DFT results

NdMg₂Si₂ [No. 123] was studied in r²SCAN, where its formation energy equals -0.49 eV per atom.

Li2BeH4 [I-4] was studied in r2SCAN+rVV10, where its calculated band gap equals 4.94 eV.

CsVTeO₆ [No. 143] was studied in r2SCAN+U, where its volume equals 17.1 Å³ per atom.

Within optB86b-vdW, rock-salt silver(I) bromide is found to have a density of 6.56 g/cm³ and an energy above competing phases of -29 meV/atom. Experimentally, it has a density of 6.47 g/cm³ (face centered cubic).

Within GGA-PBEsol, Lu₃PbC [No. 221] is found to have a density of states within about 0.2 eV of the Fermi level of 0.420 states/eV per atom, a shear modulus (Hill average) of 70.03 GPa, a Young's modulus (Hill average) of 167.4 GPa, an elastic constant C11 of 201.9 GPa, an elastic constant C12 of 36.26 GPa and an elastic constant C44 of 62.61 GPa.

LiBiSe₂ [No. 166] was studied in PBEsol, of the electrons alone, at long wavelengths, where its refractive index equals 3.575 and its birefringence equals 0.549.

the cubic phase of BN grown with anion share 1 at 1700 °C and containing beryllium impurities at 10^18.78 per cm³ was studied in r2SCAN, where its log10 of the holes per cm³ equals 18.09 and its supersaturation equals -0.792 eV.

Within PET-OMat-S+D3(BJ) (machine-learned potential), 2H-tin(IV) sulfide [No. 164] (biaxially strained by -0.5% in the (0001) plane) is found to have a volume of 22.5 Å³ per atom.